Computed values

tetragonal Cs2CaH2F2 (#139)
functional: PET-MAD-S 1.6+D3(BJ) (machine-learned potential)
unit cell volume: 310.6 Å³
number of atoms in the cell: 14

cubic Laves phase NbCo2
functional: optB86b-vdW
unit cell volume: 298.3 Å³
number of atoms in the cell: 24

monoclinic NiAu2 (#12)
functional: MACE-MPA-0 (machine-learned potential)
unit cell volume: 188.3 Å³
number of formula units Z: 4

Hf2SnSiO8 (Cmm2)
functional: DFT-HSE06
unit cell volume (24 atoms): 264.9 Å³

RbCdIrCl6 (P312)
functional: DFT (LDA)
unit cell volume: 247.4 Å³
number of formula units Z: 1

Ca2NiPt3 (R-3m)
functional: AM05
unit cell volume (hexagonal axes): 311.7 Å³
number of atoms in the cell: 18

tetragonal Sc4ZrN5 (#87)
functional: DFT-r2SCAN
unit cell volume: 229.8 Å³
number of atoms in the cell: 20

cubic LiNbRuPb (#216)
functional: PET-OMat-S+D3(BJ) (machine-learned potential)
unit cell volume (Z = 4): 256.0 Å³

gamma-caesium lead triiodide
functional: DFT-HSE06
unit cell volume: 949.2 Å³
number of atoms in the cell: 20

monoclinic Ba3HgTe2Se2 (#12)
functional: r2SCAN+rVV10
unit cell volume: 595.4 Å³
number of formula units Z: 2

HfTiW6 (Cmmm)
functional: DFT-PBEsol
unit cell volume: 256.6 Å³
number of formula units Z: 2
volume per atom: 16.03 Å³

NdCu3Fe4O12 (Im-3)
functional: r2SCAN+U
unit cell volume (Z = 2): 405.6 Å³

cubic Laves phase PrPt2
functional: DFT-r2SCAN
unit cell volume: 472.6 Å³
number of formula units Z: 8

wurtzite cadmium(II) telluride (#186)
functional: PBEsol+D3(BJ)
unit cell volume: 134.1 Å³
number of atoms in the cell: 4

rhombohedral TaSe2 (tantalum(IV) selenide) (#166)
functional: rVV10
unit cell volume (hexagonal axes): 208.6 Å³
number of formula units Z: 3

trigonal BaCaGa4P4 (#164)
functional: MACE-MPA-0 (machine-learned potential)
unit cell volume (10 atoms): 225.7 Å³

cubic Ba2CoCrO6 (#225)
functional: r2SCAN+U
unit cell volume (40 atoms): 497.2 Å³
volume per atom: 12.43 Å³

Ba2In2Se5 (Pbca)
functional: HSE06+D3
unit cell volume (Z = 8): 2113 Å³

PtBe (R-3m)
functional: DFT-r2SCAN
unit cell volume (hexagonal axes, 6 atoms): 72.72 Å³
volume per atom: 12.12 Å³

wurtzite magnesium monosulfide
functional: PET-MAD-S 1.6 (machine-learned potential)
unit cell volume (Z = 2): 90.86 Å³

triclinic GeNb2O5 (#2)
functional: DFT-r2SCAN
unit cell volume: 1210 Å³
number of formula units Z: 10

orthorhombic MgCdZn2S4 (#38)
functional: SevenNet-l3i5 (machine-learned potential)
unit cell volume: 375.8 Å³
number of atoms in the cell: 16

rock-salt InSe (Fm-3m)
functional: MACE-MPA-0 (machine-learned potential)
unit cell volume (8 atoms): 211.8 Å³

alpha-InCl (P213)
functional: revTPSS
unit cell volume (Z = 32): 1795 Å³

Cd3In2GaBi3S3 (Cm)
functional: DFT-PBEsol
unit cell volume: 722.3 Å³
number of formula units Z: 2
volume per atom: 30.09 Å³

Rb2CdO2 (Ibam)
functional: AM05
unit cell volume (Z = 4): 431.3 Å³
volume per atom: 21.56 Å³

rhombohedral BAs (boron monoarsenide) (#166)
functional: DFT-PBEsol
unit cell volume (hexagonal axes, Z = 6): 165.6 Å³
volume per atom: 13.80 Å³

tetragonal SrCaZr2O6 (#121)
functional: rigid-ion Morse (force field)
unit cell volume: 273.9 Å³
number of formula units Z: 2
volume per atom: 13.70 Å³

trigonal KAuBr2 (#164)
functional: optB88-vdW
unit cell volume (Z = 1): 117.2 Å³

B2 ScAl (Pm-3m)
functional: MS-B86bl
unit cell volume (Z = 1): 38.95 Å³

rhombohedral Zr3HfS8 (#166)
functional: DFT-PBEsol
unit cell volume (hexagonal axes): 661.2 Å³
number of formula units Z: 3

RbCu2I3 (Pnma)
functional: DFT-r2SCAN
unit cell volume: 829.6 Å³
number of formula units Z: 4